| Formula | Space group | Theory | Volume per atom [Å³ per atom] |
|---|---|---|---|
| CdSiPSb | I212121 | GGA-PBEsol | 25.0 |